We ran r2SCAN meta-GGA on Rb2CdIn4As (P4mm) and found that its calculated electronic band gap is 0.00 eV.
We ran DFT (PBEsol) on IrPt₂Rh (P3m1) and found that its lowest zone-centre optic mode frequency (negative when imaginary) is 56.56 cm⁻¹, its basal-plane ρ_e-ph at 300 K is 10.94 μΩ-cm, its phonon-limited resistivity along the c axis at 300 K is 21.34 μΩ-cm, its electron-phonon interaction constant lambda is 0.504 and its electron MFP at 300 K is 4.628 nm.
When ordered Ge₀.₇₅Si₀.₂₅ (R3̄m) ((0001) biaxial strain ε = +1% (a {111} plane of the underlying cubic structure)) is calculated with DFT (PBE), the calculated E_LUMO − E_HOMO is 0.179 eV and the calculated maximum bandgap in the neighbourhood of the Fermi energy is 0.206 eV.
We ran PBE0 on CsHNb₂O₅ (Pna2₁) and found that its calculated electronic band gap is 4.34 eV.